{"formula": "Ti₅Si₂C₃ MAX phase(0001)", "case": "outermost layer Ti, subsurface C", "xc": "DFT (r2SCAN)", "workfunction [eV]": 4.72}
{"formula": "Ga₂Mo₃VC₂(112̄0)", "sg": "P3m1", "case": "7.5-Å-thick slab", "xc": "hybrid DFT (HSE06)", "workfunction [eV]": 3.88}